DFT-r2SCAN run on Ca2Ni3Ge2Si2 (space group Cmcm, #63) finished: volume of the conventional unit cell (36 atoms) = 592.6 Å³, volume per atom = 16.46 Å³
DFT-PBEsol run on Cs2SiP2 (space group Ibam) finished: volume of the conventional unit cell (Z = 4) = 640.1 Å³
DFT-r2SCAN run on Ti6Ni7 (space group R-3m) finished: volume of the conventional unit cell (hexagonal axes) = 505.8 Å³, number of formula units Z = 3
PET-MAD-S 1.6 (machine-learned potential) run on In3BP4 (space group Pmm2, #25) finished: volume of the conventional unit cell = 172.3 Å³, number of formula units Z = 1
DFT-HSE06 run on V3GaN (space group Cmcm, #63) finished: volume of the conventional unit cell = 231.2 Å³, number of atoms in the cell = 20
r2SCAN+SOC run on A15 Nb3Sn finished: volume of the conventional unit cell = 149.2 Å³, number of atoms in the cell = 8
HSE06+D3 run on beta-NaFeO2-type LiGaSe2 finished: volume of the conventional unit cell (Z = 4) = 354.4 Å³
r2SCAN+rVV10 run on half-Heusler NaCdAs finished: volume of the conventional unit cell (Z = 4) = 276.7 Å³
r2SCAN+D3(BJ)-ATM run on FrLuSe2 (space group R-3m) finished: volume of the conventional unit cell (hexagonal axes, 12 atoms) = 379.2 Å³, volume per atom = 31.60 Å³
r2SCAN+rVV10 run on Sr3Sn4Se (space group I4/mcm, #140) finished: volume of the conventional unit cell (Z = 4) = 966.7 Å³
r2SCAN+U run on Na2PbNpCl8 (space group P2/m, #10) finished: volume of the conventional unit cell = 355.6 Å³, number of atoms in the cell = 12
r2SCAN+rVV10 run on CaTe2 (space group Pa-3, #205) finished: volume of the conventional unit cell (12 atoms) = 425.6 Å³, volume per atom = 35.47 Å³
DFT-r2SCAN run on Sc2ON (space group I41/amd, #141) finished: volume of the conventional unit cell (16 atoms) = 178.4 Å³, volume per atom = 11.15 Å³
TM run on V2CuCS2 (space group P3m1, #156) (remark: doubtful: the cell isn't fully relaxed) finished: volume of the conventional unit cell (Z = 1) = 75.27 Å³, volume per atom = 12.54 Å³
DFT-r2SCAN run on SrPd2Bi (space group Pna21) finished: volume of the conventional unit cell (16 atoms) = 377.0 Å³
MS2 run on KBeZn12 (space group Fm-3c) finished: volume of the conventional unit cell = 1686 Å³, number of atoms in the cell = 112
DFT-r2SCAN run on Nb8Ru (space group I4/mmm) finished: volume of the conventional unit cell (Z = 2) = 313.7 Å³
r2SCAN+U+rVV10 run on CuAs2O4 (space group P42/mbc) finished: volume of the conventional unit cell (28 atoms) = 402.4 Å³
DFT-r2SCAN run on LaAlBr6 (space group P4122, #91) finished: volume of the conventional unit cell = 1558 Å³, number of atoms in the cell = 32
DFT-r2SCAN run on Ag5CuSn6 (space group P-3m1, #164) finished: volume of the conventional unit cell (Z = 1) = 268.2 Å³
DFT-PBEsol run on BaZnAg3 (space group I4mm) finished: volume of the conventional unit cell = 229.8 Å³, number of formula units Z = 2
DFT-PBEsol run on CaIrO3 (space group Pnma, #62) finished: volume of the conventional unit cell = 224.7 Å³, number of formula units Z = 4
revTPSS run on TiTa2NbCo8 (space group P3m1) (remark: doubtful) finished: volume of the conventional unit cell (Z = 1) = 146.4 Å³
r2SCAN+U run on ZnNi2O4 (space group I41/amd, #141) finished: volume of the conventional unit cell = 276.1 Å³, number of atoms in the cell = 28